Simulation summary

Formula; Space group; Functional; Remark; Result
tetragonal CaPtGeSi2; I4mm, tetragonal; r²SCAN; -; volume of the unit cell (10 atoms) 183.5 Å³
orthorhombic InGa2Al3N6; Amm2, orthorhombic; GGA-PBEsol; -; cell volume (24 atoms) 267.6 Å³
orthorhombic BaY2MgO5; Immm, orthorhombic; HSE; -; "cell volume V 246.1 Å³; number of atoms in the cell 18; volume per atom 13.67 Å³"
epsilon-ZrH2; -; MACE-MPA-0 (machine-learned potential); doubtful: it relaxed to a cell whose proportions differ from the given one's by over 8%; "unit cell volume 55.84 Å³; number of atoms in the cell 6"
rhombohedral ZrTeHCl; R3m, rhombohedral; BEEF-vdW; -; volume of the conventional unit cell (hexagonal axes, 12 atoms) 258.2 Å³
monoclinic Pb4CdSeSTe3; Cm, monoclinic; PET-OMat-S (machine-learned potential); -; unit cell volume (20 atoms) 625.3 Å³
tetragonal Ti5SnSi2; I4/mcm, tetragonal; r²SCAN; -; unit cell volume (32 atoms) 532.5 Å³
K3In2Br5; I4/mmm; HSE; -; "conventional cell volume (20 atoms) 744.3 Å³; volume per atom 37.22 Å³"
tetragonal Li2InAlSe4; I-42m, tetragonal; GGA-PBEsol; -; "unit-cell volume 384.8 Å³; number of formula units Z 2"
monoclinic MnRh2; C2/m, monoclinic; GGA-PBEsol; not the ground state; "volume of the conventional unit cell 156.9 Å³; number of atoms in the cell 12; volume per atom 13.08 Å³"
hexagonal ErPt3Ga2; P6_3/mmc, hexagonal; r²SCAN; -; volume of the conventional unit cell (12 atoms) 202.1 Å³
rhombohedral Li2MnOsO6; R3, rhombohedral; r²SCAN; -; unit cell volume (hexagonal axes, 30 atoms) 277.5 Å³
NbFeSb half-Heusler; -; LDA; -; "volume of the unit cell 200.0 Å³; number of formula units Z 4"
monoclinic Li3In2CoO6; C2/m, monoclinic; r²SCAN; -; volume of the conventional unit cell (24 atoms) 239.4 Å³
monoclinic Hf2Fe2Si2C; C2/m, monoclinic; r²SCAN; -; "volume of the unit cell 185.4 Å³; number of formula units Z 2; volume per atom 13.24 Å³"
monoclinic Y2ZrO5; C2/c, monoclinic; r²SCAN; -; "conventional cell volume 437.4 Å³; number of formula units Z 4"
trigonal Sn3Pb3Si2; P3m1, trigonal; MS1; -; unit-cell volume (8 atoms) 264.6 Å³
orthorhombic PbMg2SeTe2; Imm2, orthorhombic; GGA-PBEsol; -; unit cell volume (12 atoms) 418.1 Å³
orthorhombic YInS3; Pnma, orthorhombic; HSE; -; "cell volume V 440.2 Å³; number of atoms in the cell 20"
tetragonal Hf3Zn2In; P4/mmm, tetragonal; r²SCAN; -; conventional cell volume (Z = 1) 113.4 Å³
Cs2AgSbCl6 double perovskite; -; LAK; -; cell volume (40 atoms) 1260 Å³
tetragonal CuAuZn2; P4/mmm, tetragonal; r²SCAN; -; "cell volume V 56.52 Å³; number of atoms in the cell 4"
gray tin (Sn); -; GGA-PBEsol; -; "conventional cell volume 277.7 Å³; number of atoms in the cell 8"
rhombohedral In5Ga2P3As4; R3m, rhombohedral; GGA-PBEsol; -; "cell volume V (hexagonal axes, Z = 3) 1067 Å³; volume per atom 25.41 Å³"